Simulation summary

Compound, Symmetry, Functional, Bulk elastic modulus [GPa]
yttrium cobalt silicide (Y3Co3Si7), "Amm2, no. 38", DFT-r2SCAN, 133
AlInGa4Te3S3, "Cm, no. 8", PET-OMat-S+D3(BJ) (machine-learned potential), 27
Sr3LaMn2W2O12, "P1, no. 1", r2SCAN+U, 142
Sr5Sb3, P63/mcm, r2SCAN+rVV10, 34